Simulation summary

[r²SCAN] BeCdGeS3O (P1): d_max from Be to its first coordination shell = 1.574 Å
[r²SCAN] Ho2Pd2Pb (P4/mbm): R(450 nm) = 52 %, R(550 nm) = 50 %, R(633 nm) = 52 %, R(650 nm) = 52 %
[HSE06+SOC] gamma-ZnCl2, holes: peak τ-scaled power factor σS²/τ at room temperature = 13 ×10¹⁰ W/(m K² s), peak τ-scaled power factor σS²/τ at 600 K = 34 ×10¹⁰ W/(m K² s), peak τ-scaled power factor σS²/τ at 900 K = 51 ×10¹⁰ W/(m K² s)
[r²SCAN] a-Si0.7Mg0.3O1.7/gallium nitride (remark: a learned potential made the glass): density of the dielectric = 2.365 g/cm³, optical dielectric constant of the insulator = 2.247